formula & symmetry & functional & result \\
\hline
LaScN2 & R-3m & DFT-HSE06 & unit cell volume (hexagonal axes) 176.3 Å³; number of atoms in the cell 12; volume per atom 14.69 Å³ \\
BaSc$_{2}$Zn$_{2}$ & Cmmm & DFT-r2SCAN & unit cell volume (10 atoms) 270.6 Å³ \\
KScO2 & R-3m & PET-OMAD-S (machine-learned potential) & volume of the conventional unit cell (hexagonal axes, 12 atoms) 161.1 Å³ \\
Au$_{3}$LaLi$_{2}$ & P4/mmm & MS-B86bl & unit-cell volume (6 atoms) 112.6 Å³ \\
C$_{2}$CaFeO$_{6}$ & R$\bar{3}$ & DFT-r2SCAN & volume of the conventional unit cell (hexagonal axes, 30 atoms) 326.7 Å³ \\
AlPt$_{12}$Si$_{3}$ & P4/mmm & mBEEF & cell volume (16 atoms) 224.5 Å³ \\
SSb$_{2}$Te$_{2}$ & Pnma & vdW-DF3-opt2 & unit cell volume (20 atoms) 618.2 Å³ \\
LaCo3Si & P4/nmm & DFT-PBE & unit cell volume 158.3 Å³; number of atoms in the cell 10 \\
Cu$_{5}$O$_{4}$Y & P2/c & DFT-r2SCAN & volume of the conventional unit cell 278.6 Å³; number of atoms in the cell 20 \\
C16 Al$_{2}$Cu & - & MACE-MPA-0 (machine-learned potential) & cell volume V (12 atoms) 179.0 Å³ \\
Pb3ZnSe2Te2 & R-3m & DFT-HSE06 & volume of the unit cell (hexagonal axes, Z = 3) 694.7 Å³ \\
C$_{2}$Cr$_{2}$NbRu & P4mm & PET-OMat-S (machine-learned potential) & cell volume V (Z = 1) 67.89 Å³ \\
Li2GaBC2 & P-6m2 & DFT-PBEsol & conventional cell volume 60.71 Å³; number of formula units Z 1; volume per atom 10.12 Å³ \\
LaGa2 & I41/amd & BEEF-vdW & unit cell volume (Z = 4) 291.6 Å³ \\
Al$_{2}$GaN$_{3}$ & P31m & DFT-r2SCAN & conventional cell volume 128.8 Å³; number of atoms in the cell 12 \\
MoNbW$_{2}$ & P4/mmm & DFT-HSE06 & conventional cell volume 64.44 Å³; number of formula units Z 1 \\